Simulation summary

compound; space group; method; remark; magnetic moment [μB per formula unit]
GdPdSb (gadolinium palladium antimonide); P6₃mc, No. 186; DFT-r2SCAN; the magnetic order is undecided; 0.00
B2 FeCo; Pm3̄m, No. 221; rev-vdW-DF2; -; 4.48
Pt-Pb-Bi compound PtPbBi; P2₁3, No. 198; r2SCAN+rVV10; -; 0.00
HfOsP (hafnium osmium phosphide); P6̄2m, No. 189; DFT-r2SCAN; -; 0.00